DFT results

1. a-Sn13Ge18Sb6Se63: r²SCAN+rVV10 (remark: a learned potential made the glass; this method failed its lab check; its conductivities tend to be low) Allen-Feldman thermal conductivity (600 K) 0.159 W/(m K)
2. amorphous Hf64Lu30Ti6 oxide: r²SCAN+rVV10 (remark: a learned potential made the glass; this method failed its lab check; its conductivities tend to be low) Allen-Feldman thermal conductivity (600 K) 0.938 W/(m K)
3. amorphous Ti83Zr17 oxide: r²SCAN+rVV10 (remark: a learned potential made the glass; this method failed its lab check; its conductivities tend to be low) Allen-Feldman thermal conductivity (600 K) 1.45 W/(m K)
4. a-Hf0.67La0.33O0.995N0.56: r²SCAN+rVV10 (remark: a learned potential made the glass; this method failed its lab check; its conductivities tend to be low) Allen-Feldman thermal conductivity (100 K) 0.408 W/(m K), Allen-Feldman thermal conductivity (150 K) 0.540 W/(m K), Allen-Feldman thermal conductivity (200 K) 0.637 W/(m K), Allen-Feldman thermal conductivity (250 K) 0.706 W/(m K), Allen-Feldman thermal conductivity (400 K) 0.815 W/(m K), Allen-Feldman thermal conductivity (500 K) 0.847 W/(m K)
5. a-As9Te40Se51: r²SCAN+rVV10 (remark: a learned potential made the glass; this method failed its lab check; its conductivities tend to be low) Allen-Feldman thermal conductivity (600 K) 0.137 W/(m K)
6. amorphous Ge6Se57Te37: r²SCAN+rVV10 (remark: a learned potential made the glass; this method failed its lab check; its conductivities tend to be low) Allen-Feldman thermal conductivity (100 K) 0.130 W/(m K), Allen-Feldman thermal conductivity (150 K) 0.135 W/(m K), Allen-Feldman thermal conductivity (200 K) 0.136 W/(m K), Allen-Feldman thermal conductivity (250 K) 0.137 W/(m K), Allen-Feldman thermal conductivity (400 K) 0.138 W/(m K), Allen-Feldman thermal conductivity (500 K) 0.138 W/(m K)
7. amorphous 56ZnO·30SiO2·14SnO2: r²SCAN+rVV10 (remark: a learned potential made the glass; this method failed its lab check; its conductivities tend to be low) Allen-Feldman thermal conductivity (100 K) 0.412 W/(m K), Allen-Feldman thermal conductivity (150 K) 0.529 W/(m K), Allen-Feldman thermal conductivity (200 K) 0.604 W/(m K), Allen-Feldman thermal conductivity (250 K) 0.655 W/(m K), Allen-Feldman thermal conductivity (400 K) 0.738 W/(m K), Allen-Feldman thermal conductivity (500 K) 0.765 W/(m K)
8. amorphous 52SnO2·35ZnO·13WO3: r²SCAN+rVV10 (remark: a learned potential made the glass; this method failed its lab check; its conductivities tend to be low) Allen-Feldman thermal conductivity (600 K) 0.883 W/(m K)